{"formula": "FeCo6", "sg": "C2/m", "xc": "r2SCAN, harmonic", "r2SCAN phonon entropy Sph(298 K) [J/(mol K)]": 185.5, "max. phonon frequency at q = 0 (r2SCAN, without NAC) [cm-1]": 287, "r²SCAN minimum phonon frequency (negative if imaginary, otherwise set to 0) [cm-1]": 0, "r2SCAN frequency of the lowest optical mode at Γ (negative values denote imaginary frequencies) [cm-1]": 184, "average phonon frequency (r2SCAN) [cm-1]": 212, "vibrational zero-point energy at the r²SCAN level [meV atom⁻¹]": 39.4}
{"formula": "DyCoB4", "sg": "Pbam", "xc": "r2SCAN, harmonic", "r2SCAN phonon entropy Sph(298 K) [J/(mol K)]": 85.8, "max. phonon frequency at q = 0 (r2SCAN, without NAC) [cm-1]": 936, "r²SCAN minimum phonon frequency (negative if imaginary, otherwise set to 0) [cm-1]": 0, "r2SCAN frequency of the lowest optical mode at Γ (negative values denote imaginary frequencies) [cm-1]": 101, "average phonon frequency (r2SCAN) [cm-1]": 471, "vibrational zero-point energy at the r²SCAN level [meV atom⁻¹]": 87.6}
{"formula": "Nb₂NiSi₂", "sg": "No. 71", "xc": "r2SCAN, harmonic", "r2SCAN phonon entropy Sph(298 K) [J/(mol K)]": 114.0, "max. phonon frequency at q = 0 (r2SCAN, without NAC) [cm-1]": 485, "r²SCAN minimum phonon frequency (negative if imaginary, otherwise set to 0) [cm-1]": 0, "r2SCAN frequency of the lowest optical mode at Γ (negative values denote imaginary frequencies) [cm-1]": 124, "average phonon frequency (r2SCAN) [cm-1]": 269, "vibrational zero-point energy at the r²SCAN level [meV atom⁻¹]": 50.1}
{"formula": "Lu2Ta3N4", "sg": "P63/mmc", "xc": "r2SCAN, harmonic", "r2SCAN phonon entropy Sph(298 K) [J/(mol K)]": 208.8, "max. phonon frequency at q = 0 (r2SCAN, without NAC) [cm-1]": 652, "r²SCAN minimum phonon frequency (negative if imaginary, otherwise set to 0) [cm-1]": 0, "r2SCAN frequency of the lowest optical mode at Γ (negative values denote imaginary frequencies) [cm-1]": 16, "average phonon frequency (r2SCAN) [cm-1]": 312, "vibrational zero-point energy at the r²SCAN level [meV atom⁻¹]": 58.0}
{"formula": "TaW2B", "sg": "Cmcm", "xc": "r2SCAN, harmonic", "r2SCAN phonon entropy Sph(298 K) [J/(mol K)]": 109.6, "max. phonon frequency at q = 0 (r2SCAN, without NAC) [cm-1]": 602, "r²SCAN minimum phonon frequency (negative if imaginary, otherwise set to 0) [cm-1]": 0, "r2SCAN frequency of the lowest optical mode at Γ (negative values denote imaginary frequencies) [cm-1]": 99, "average phonon frequency (r2SCAN) [cm-1]": 250, "vibrational zero-point energy at the r²SCAN level [meV atom⁻¹]": 46.5}
{"formula": "ordered Hf₀.₅Zr₁.₅C", "sg": "No. 164", "xc": "r2SCAN, harmonic", "r2SCAN phonon entropy Sph(298 K) [J/(mol K)]": 72.6, "max. phonon frequency at q = 0 (r2SCAN, without NAC) [cm-1]": 570, "r²SCAN minimum phonon frequency (negative if imaginary, otherwise set to 0) [cm-1]": 0, "r2SCAN frequency of the lowest optical mode at Γ (negative values denote imaginary frequencies) [cm-1]": 131, "average phonon frequency (r2SCAN) [cm-1]": 289, "vibrational zero-point energy at the r²SCAN level [meV atom⁻¹]": 53.7}
{"formula": "Y₆MoO₁₂", "sg": "No. 148", "xc": "r2SCAN, harmonic", "r2SCAN phonon entropy Sph(298 K) [J/(mol K)]": 380, "max. phonon frequency at q = 0 (r2SCAN, without NAC) [cm-1]": 761, "r²SCAN minimum phonon frequency (negative if imaginary, otherwise set to 0) [cm-1]": 0, "r2SCAN frequency of the lowest optical mode at Γ (negative values denote imaginary frequencies) [cm-1]": 112, "average phonon frequency (r2SCAN) [cm-1]": 334, "vibrational zero-point energy at the r²SCAN level [meV atom⁻¹]": 62.1}
{"formula": "TiVB₃", "sg": "No. 63", "xc": "r2SCAN, harmonic", "r2SCAN phonon entropy Sph(298 K) [J/(mol K)]": 50.5, "max. phonon frequency at q = 0 (r2SCAN, without NAC) [cm-1]": 885, "r²SCAN minimum phonon frequency (negative if imaginary, otherwise set to 0) [cm-1]": 0, "r2SCAN frequency of the lowest optical mode at Γ (negative values denote imaginary frequencies) [cm-1]": 193, "average phonon frequency (r2SCAN) [cm-1]": 523, "vibrational zero-point energy at the r²SCAN level [meV atom⁻¹]": 97.3}
{"formula": "tricobalt phosphide (Co3P)", "sg": "No. 129", "xc": "r2SCAN, harmonic", "r2SCAN phonon entropy Sph(298 K) [J/(mol K)]": 89.2, "max. phonon frequency at q = 0 (r2SCAN, without NAC) [cm-1]": 448, "r²SCAN minimum phonon frequency (negative if imaginary, otherwise set to 0) [cm-1]": 0, "r2SCAN frequency of the lowest optical mode at Γ (negative values denote imaginary frequencies) [cm-1]": 22, "average phonon frequency (r2SCAN) [cm-1]": 268, "vibrational zero-point energy at the r²SCAN level [meV atom⁻¹]": 49.8}
{"formula": "Zr3Zn3O", "sg": "Fd-3m", "xc": "r2SCAN, harmonic", "r2SCAN phonon entropy Sph(298 K) [J/(mol K)]": 219.8, "max. phonon frequency at q = 0 (r2SCAN, without NAC) [cm-1]": 445, "r²SCAN minimum phonon frequency (negative if imaginary, otherwise set to 0) [cm-1]": 0, "r2SCAN frequency of the lowest optical mode at Γ (negative values denote imaginary frequencies) [cm-1]": 70, "average phonon frequency (r2SCAN) [cm-1]": 189, "vibrational zero-point energy at the r²SCAN level [meV atom⁻¹]": 35.1}
{"formula": "CaCoC", "sg": "P21/c", "xc": "r2SCAN, harmonic", "r2SCAN phonon entropy Sph(298 K) [J/(mol K)]": 65.7, "max. phonon frequency at q = 0 (r2SCAN, without NAC) [cm-1]": 842, "r²SCAN minimum phonon frequency (negative if imaginary, otherwise set to 0) [cm-1]": 0, "r2SCAN frequency of the lowest optical mode at Γ (negative values denote imaginary frequencies) [cm-1]": 79, "average phonon frequency (r2SCAN) [cm-1]": 319, "vibrational zero-point energy at the r²SCAN level [meV atom⁻¹]": 59.4}
{"formula": "Sr₂La₂O₅", "sg": "No. 64", "xc": "r2SCAN, harmonic", "r2SCAN phonon entropy Sph(298 K) [J/(mol K)]": 249.3, "max. phonon frequency at q = 0 (r2SCAN, without NAC) [cm-1]": 516, "r²SCAN minimum phonon frequency (negative if imaginary, otherwise set to 0) [cm-1]": 0, "r2SCAN frequency of the lowest optical mode at Γ (negative values denote imaginary frequencies) [cm-1]": 61, "average phonon frequency (r2SCAN) [cm-1]": 233, "vibrational zero-point energy at the r²SCAN level [meV atom⁻¹]": 43.4}
{"formula": "Ir₃Ge₇", "sg": "No. 229", "xc": "r2SCAN, harmonic", "r2SCAN phonon entropy Sph(298 K) [J/(mol K)]": 324, "max. phonon frequency at q = 0 (r2SCAN, without NAC) [cm-1]": 282, "r²SCAN minimum phonon frequency (negative if imaginary, otherwise set to 0) [cm-1]": 0, "r2SCAN frequency of the lowest optical mode at Γ (negative values denote imaginary frequencies) [cm-1]": 81, "average phonon frequency (r2SCAN) [cm-1]": 169, "vibrational zero-point energy at the r²SCAN level [meV atom⁻¹]": 31.4}
{"formula": "Ag₅Al₂", "sg": "No. 15", "xc": "r2SCAN, harmonic", "r2SCAN phonon entropy Sph(298 K) [J/(mol K)]": 273.0, "max. phonon frequency at q = 0 (r2SCAN, without NAC) [cm-1]": 250, "r²SCAN minimum phonon frequency (negative if imaginary, otherwise set to 0) [cm-1]": 0, "r2SCAN frequency of the lowest optical mode at Γ (negative values denote imaginary frequencies) [cm-1]": 58, "average phonon frequency (r2SCAN) [cm-1]": 134, "vibrational zero-point energy at the r²SCAN level [meV atom⁻¹]": 24.9}
{"formula": "Ta4Nb2C5", "sg": "C2/m", "xc": "r2SCAN, harmonic", "r2SCAN phonon entropy Sph(298 K) [J/(mol K)]": 220, "max. phonon frequency at q = 0 (r2SCAN, without NAC) [cm-1]": 692, "r²SCAN minimum phonon frequency (negative if imaginary, otherwise set to 0) [cm-1]": 0, "r2SCAN frequency of the lowest optical mode at Γ (negative values denote imaginary frequencies) [cm-1]": 129, "average phonon frequency (r2SCAN) [cm-1]": 372, "vibrational zero-point energy at the r²SCAN level [meV atom⁻¹]": 69.2}
{"formula": "Zn₃InGaO₆", "sg": "No. 160", "xc": "r2SCAN, harmonic", "r2SCAN phonon entropy Sph(298 K) [J/(mol K)]": 223, "max. phonon frequency at q = 0 (r2SCAN, without NAC) [cm-1]": 638, "r²SCAN minimum phonon frequency (negative if imaginary, otherwise set to 0) [cm-1]": 0, "r2SCAN frequency of the lowest optical mode at Γ (negative values denote imaginary frequencies) [cm-1]": 54, "average phonon frequency (r2SCAN) [cm-1]": 335, "vibrational zero-point energy at the r²SCAN level [meV atom⁻¹]": 62.4}
{"formula": "MnFe₂Co₃", "sg": "No. 123", "xc": "r2SCAN, harmonic", "r2SCAN phonon entropy Sph(298 K) [J/(mol K)]": 143.4, "max. phonon frequency at q = 0 (r2SCAN, without NAC) [cm-1]": 325, "r²SCAN minimum phonon frequency (negative if imaginary, otherwise set to 0) [cm-1]": 0, "r2SCAN frequency of the lowest optical mode at Γ (negative values denote imaginary frequencies) [cm-1]": 158, "average phonon frequency (r2SCAN) [cm-1]": 236, "vibrational zero-point energy at the r²SCAN level [meV atom⁻¹]": 43.9}
{"formula": "Mn₅Ga₃", "sg": "No. 65", "xc": "r2SCAN, harmonic", "r2SCAN phonon entropy Sph(298 K) [J/(mol K)]": 252.8, "max. phonon frequency at q = 0 (r2SCAN, without NAC) [cm-1]": 253, "r²SCAN minimum phonon frequency (negative if imaginary, otherwise set to 0) [cm-1]": 0, "r2SCAN frequency of the lowest optical mode at Γ (negative values denote imaginary frequencies) [cm-1]": 95, "average phonon frequency (r2SCAN) [cm-1]": 172, "vibrational zero-point energy at the r²SCAN level [meV atom⁻¹]": 31.9}
{"formula": "Na5Zr2F13", "sg": "C2/m", "xc": "r2SCAN, harmonic", "r2SCAN phonon entropy Sph(298 K) [J/(mol K)]": 510, "max. phonon frequency at q = 0 (r2SCAN, without NAC) [cm-1]": 575, "r²SCAN minimum phonon frequency (negative if imaginary, otherwise set to 0) [cm-1]": 0, "r2SCAN frequency of the lowest optical mode at Γ (negative values denote imaginary frequencies) [cm-1]": 49, "average phonon frequency (r2SCAN) [cm-1]": 258, "vibrational zero-point energy at the r²SCAN level [meV atom⁻¹]": 48.0}
{"formula": "Co3Mn10N13", "sg": "R3m", "xc": "r2SCAN, harmonic", "r2SCAN phonon entropy Sph(298 K) [J/(mol K)]": 497, "max. phonon frequency at q = 0 (r2SCAN, without NAC) [cm-1]": 653, "r²SCAN minimum phonon frequency (negative if imaginary, otherwise set to 0) [cm-1]": 0, "r2SCAN frequency of the lowest optical mode at Γ (negative values denote imaginary frequencies) [cm-1]": 36, "average phonon frequency (r2SCAN) [cm-1]": 330, "vibrational zero-point energy at the r²SCAN level [meV atom⁻¹]": 61.4}
{"formula": "CaPrCo4P4", "sg": "P4/mmm", "xc": "r2SCAN, harmonic", "r2SCAN phonon entropy Sph(298 K) [J/(mol K)]": 251, "max. phonon frequency at q = 0 (r2SCAN, without NAC) [cm-1]": 372, "r²SCAN minimum phonon frequency (negative if imaginary, otherwise set to 0) [cm-1]": 0, "r2SCAN frequency of the lowest optical mode at Γ (negative values denote imaginary frequencies) [cm-1]": 102, "average phonon frequency (r2SCAN) [cm-1]": 242, "vibrational zero-point energy at the r²SCAN level [meV atom⁻¹]": 44.9}
{"formula": "CoGa₂Al₆", "sg": "No. 189", "xc": "r2SCAN, harmonic", "r2SCAN phonon entropy Sph(298 K) [J/(mol K)]": 260.1, "max. phonon frequency at q = 0 (r2SCAN, without NAC) [cm-1]": 334, "r²SCAN minimum phonon frequency (negative if imaginary, otherwise set to 0) [cm-1]": 0, "r2SCAN frequency of the lowest optical mode at Γ (negative values denote imaginary frequencies) [cm-1]": 93, "average phonon frequency (r2SCAN) [cm-1]": 209, "vibrational zero-point energy at the r²SCAN level [meV atom⁻¹]": 38.8}
{"formula": "ZnIn₂SnO₆", "sg": "No. 146", "xc": "r2SCAN, harmonic", "r2SCAN phonon entropy Sph(298 K) [J/(mol K)]": 204, "max. phonon frequency at q = 0 (r2SCAN, without NAC) [cm-1]": 635, "r²SCAN minimum phonon frequency (negative if imaginary, otherwise set to 0) [cm-1]": 0, "r2SCAN frequency of the lowest optical mode at Γ (negative values denote imaginary frequencies) [cm-1]": 113, "average phonon frequency (r2SCAN) [cm-1]": 334, "vibrational zero-point energy at the r²SCAN level [meV atom⁻¹]": 62.1}
{"formula": "Sc₃GeS₂", "sg": "No. 71", "xc": "r2SCAN, harmonic", "r2SCAN phonon entropy Sph(298 K) [J/(mol K)]": 159.6, "max. phonon frequency at q = 0 (r2SCAN, without NAC) [cm-1]": 293, "r²SCAN minimum phonon frequency (negative if imaginary, otherwise set to 0) [cm-1]": 0, "r2SCAN frequency of the lowest optical mode at Γ (negative values denote imaginary frequencies) [cm-1]": 136, "average phonon frequency (r2SCAN) [cm-1]": 214, "vibrational zero-point energy at the r²SCAN level [meV atom⁻¹]": 39.8}
{"formula": "ordered Hf₀.₅Ti₀.₅N", "sg": "No. 166", "xc": "r2SCAN, harmonic", "r2SCAN phonon entropy Sph(298 K) [J/(mol K)]": 38.4, "max. phonon frequency at q = 0 (r2SCAN, without NAC) [cm-1]": 559, "r²SCAN minimum phonon frequency (negative if imaginary, otherwise set to 0) [cm-1]": 0, "r2SCAN frequency of the lowest optical mode at Γ (negative values denote imaginary frequencies) [cm-1]": 163, "average phonon frequency (r2SCAN) [cm-1]": 351, "vibrational zero-point energy at the r²SCAN level [meV atom⁻¹]": 65.2}
{"formula": "TaCo₂B₂", "sg": "No. 139", "xc": "r2SCAN, harmonic", "r2SCAN phonon entropy Sph(298 K) [J/(mol K)]": 94.0, "max. phonon frequency at q = 0 (r2SCAN, without NAC) [cm-1]": 665, "r²SCAN minimum phonon frequency (negative if imaginary, otherwise set to 0) [cm-1]": 0, "r2SCAN frequency of the lowest optical mode at Γ (negative values denote imaginary frequencies) [cm-1]": 157, "average phonon frequency (r2SCAN) [cm-1]": 359, "vibrational zero-point energy at the r²SCAN level [meV atom⁻¹]": 66.8}
{"formula": "Ti₆RhGa₅", "sg": "No. 71", "xc": "r2SCAN, harmonic", "r2SCAN phonon entropy Sph(298 K) [J/(mol K)]": 361, "max. phonon frequency at q = 0 (r2SCAN, without NAC) [cm-1]": 284, "r²SCAN minimum phonon frequency (negative if imaginary, otherwise set to 0) [cm-1]": 0, "r2SCAN frequency of the lowest optical mode at Γ (negative values denote imaginary frequencies) [cm-1]": 104, "average phonon frequency (r2SCAN) [cm-1]": 186, "vibrational zero-point energy at the r²SCAN level [meV atom⁻¹]": 34.6}
{"formula": "V₃Ni₇", "sg": "No. 12", "xc": "r2SCAN, harmonic", "r2SCAN phonon entropy Sph(298 K) [J/(mol K)]": 268, "max. phonon frequency at q = 0 (r2SCAN, without NAC) [cm-1]": 293, "r²SCAN minimum phonon frequency (negative if imaginary, otherwise set to 0) [cm-1]": 0, "r2SCAN frequency of the lowest optical mode at Γ (negative values denote imaginary frequencies) [cm-1]": 135, "average phonon frequency (r2SCAN) [cm-1]": 209, "vibrational zero-point energy at the r²SCAN level [meV atom⁻¹]": 38.8}
{"formula": "UZr₅C₆", "sg": "No. 12", "xc": "r2SCAN, harmonic", "r2SCAN phonon entropy Sph(298 K) [J/(mol K)]": 223, "max. phonon frequency at q = 0 (r2SCAN, without NAC) [cm-1]": 626, "r²SCAN minimum phonon frequency (negative if imaginary, otherwise set to 0) [cm-1]": 0, "r2SCAN frequency of the lowest optical mode at Γ (negative values denote imaginary frequencies) [cm-1]": 159, "average phonon frequency (r2SCAN) [cm-1]": 344, "vibrational zero-point energy at the r²SCAN level [meV atom⁻¹]": 63.9}
{"formula": "Mn₃Co₄Si", "sg": "No. 139", "xc": "r2SCAN, harmonic", "r2SCAN phonon entropy Sph(298 K) [J/(mol K)]": 184.0, "max. phonon frequency at q = 0 (r2SCAN, without NAC) [cm-1]": 353, "r²SCAN minimum phonon frequency (negative if imaginary, otherwise set to 0) [cm-1]": 0, "r2SCAN frequency of the lowest optical mode at Γ (negative values denote imaginary frequencies) [cm-1]": 208, "average phonon frequency (r2SCAN) [cm-1]": 248, "vibrational zero-point energy at the r²SCAN level [meV atom⁻¹]": 46.0}